Calculated properties

optB86b-vdW predicts that NiAg2In (space group I4/mmm, tetragonal) has a volume of the conventional unit cell (8 atoms) of 130.9 Å³. rVV10 predicts that C6H16O4P2 (space group P-1, triclinic) has a cell volume of 245.1 Å³, a number of formula units Z of 1 and a volume per atom of 8.752 Å³. DFT-PBEsol gives NbV5C2As2 (space group Amm2, orthorhombic) a conventional cell volume (Z = 2) of 243.3 Å³ and a volume per atom of 12.16 Å³. PET-OMat-S (machine-learned potential) gives Zn3S2Se (space group Cc, monoclinic) a unit cell volume (Z = 4) of 510.7 Å³ and a volume per atom of 21.28 Å³.